- Cu3SbTe4 [#215]: r²SCAN unit cell volume 223.4 Å³, number of formula units Z 1, volume per atom 27.93 Å³
- ordered Ga0.25Al0.75N [#215]: GGA-PBE unit cell volume 88.64 Å³, number of atoms in the cell 8